DFT results

## W (space group Im-3m)
PBEsol results
volume of the unit cell (2 atoms): 31.40 Å³
volume per atom: 15.70 Å³

## TiCrBa2O6 (space group I4/mmm)
r2SCAN+U results
conventional cell volume: 248.4 Å³
number of formula units Z: 2

## Ga4PdCu3Y3 (space group Imm2)
PET-MAD-S 1.6 (machine-learned potential) results
cell volume: 396.7 Å³
number of atoms in the cell: 22

## Nb2Al2Pb3BaO12 (space group I4mm)
r2SCAN results
conventional cell volume: 495.9 Å³
number of atoms in the cell: 40

## palmierite-type V2Sr3O8
PET-OMAD-S+D3(BJ) (machine-learned potential) results
cell volume V (hexagonal axes): 523.2 Å³
number of atoms in the cell: 39

## TiZrGe (space group P4/nmm)
PBEsol results
unit cell volume (Z = 2): 105.8 Å³

## fluorite-type In2Au
PBEsol results
cell volume (Z = 4): 279.3 Å³
volume per atom: 23.28 Å³

## In4CdZnSe8 (space group C2)
PET-OMat-S+D3(BJ) (machine-learned potential) results
unit cell volume: 773.0 Å³
number of atoms in the cell: 28